Calculated properties

crystal & space group & system & method & remark & result \\
\hline
WTe$_{3}$O$_{12}$ & No. 2 & - & DFT (r2SCAN) & - & energy above the ground-state hull 12 meV per atom; cohesive energy (E$_{coh}$) 4.32 eV per atom; calculated density 6.68 g/cm³; formation energy with SOC -1.248 eV per atom \\
C8H15NO6 & P21 & - & r2SCAN+rVV10 & - & ΔE(VB1–VB2) 0.00 eV \\
tetragonal Nd$_{2}$AlNO$_{3}$ & I4mm & - & hybrid DFT (HSE06) & - & calculated band gap 2.11 eV \\
pyrochlore Ta$_{2}$Sn$_{2}$O$_{7}$ & - & - & DFT (LDA) & - & formation energy -2.51 eV per atom \\
Be$_{2}$LiNaAs$_{2}$ & No. 164 & - & DFT-PBEsol & - & incompressibility 48 GPa \\
TiZr$_{2}$Ba$_{3}$O$_{9}$ & No. 164 & evaluated at temperature T = 600 K & DFT (r2SCAN) & - & lattice thermal conductivity along the a axis 3.0 W/(m K); lattice contribution to the b-axis thermal conductivity 3.0 W/(m K); lattice thermal conductivity along [001] 3.0 W/(m K) \\
SnSr$_{6}$O$_{8}$ & No. 225 & N on the O site (NO), 24e (0.21, 0, 0) & r2SCAN with HSE06 band edges & further charges may be stable & no. of unpaired e⁻ (charge +3) 2; no. of unpaired e⁻ (charge +1) 2; no. of unpaired e⁻ (charge 0) 1; no. of unpaired e⁻ (charge -1) 0.00 \\
C$_{13}$H$_{14}$N$_{2}$O$_{4}$ & No. 4 & - & hybrid DFT (HSE06) & - & calculated minimum direct band gap 4.32 eV; calculated E$_{g}$ (with SOC) 4.30 eV \\
CoTi$_{2}$ & No. 140 & - & TPSS & doubtful: it includes the strain energy of another functional's geometry & formation energy -0.25 eV per atom \\
Cu$_{2}$LaP$_{2}$ & No. 139 & - & DFT (LDA) & - & formation energy -0.81 eV per atom \\
Zr2Rh4Ir2B & I4/mmm & 193Ir Mössbauer spectrum & DFT (r2SCAN) & - & isomer shift (IS) at the Ir site relative to Ir metal 0.65 mm/s \\
rhombohedral Sc$_{4}$Ru$_{2}$PdIn & R$\bar{3}$m & - & DFT (r2SCAN) & - & interband ε$_{2}$ averaged over 800–2500 nm 44 \\
LiLaTiO4 & P4/nmm & at 300 K & DFT (r2SCAN) & - & frequency ω at which the normalized cumulative κ$_{L}$ of 100 nm grains reaches 50% 140 cm-1; frequency ω at which the normalized cumulative κ$_{L}$ of 100 nm grains reaches 90% 382 cm-1 \\
V5AlC2 & Immm & - & DFT (r2SCAN) & - & real part ε$_{1}$ of the complex permittivity for 633 nm light 2.5; imaginary part of the dielectric constant at a wavelength of 633 nm 24 \\
L21 InCu$_{2}$Sm(111) surface & - & top layer Cu, then In & DFT (r2SCAN) & - & work function φ 4.05 eV \\
CrIn$_{2}$ZnCl$_{6}$ & No. 8 & - & r2SCAN+U+rVV10 & - & barycentre of the filled part of the Cr 3d band referenced to the valence band edge E$_{v}$ -1.70 eV; Cl 3p orbital occupancy per atom 5.5; barycentre of the filled part of the Cl 3p band referenced to the valence band edge E$_{v}$ -3.43 eV \\